At the r2SCAN level, HfZr4C4 (P-1) shows a volume per atom of 14.4 Å3/atom.
According to r²SCAN+rVV10, C15H10Br4N2 (P-1) has an E_above_hull of 356 meV/atom, a cohesive energy of 4.89 eV atom⁻¹ and a crystal density of 2.27 g/cc.
According to MACE-MPA-0+D3(BJ) (machine-learned potential), GaCl (C2/m) (+3.6% shear strain between [100] and [010]) (remark: doubtful: it relaxed to a cell whose proportions differ from the given one's by over 8%) has a strain energy of 1.924 meV/atom and a shear stress τ of 0.588 GPa.
At the r2SCAN level, Rh4CuZn3 (I4/mmm) shows an imaginary part of the interband dielectric function at 0.5 eV of 105, an imaginary part of the interband dielectric function at 0.75 eV of 37, an imaginary part of the interband dielectric function at 1 eV of 19, an imaginary part of the interband dielectric function at 1.25 eV of 14, an imaginary part of the interband dielectric function at 1.5 eV of 12 and an imaginary part of the interband dielectric function at 2 eV of 12.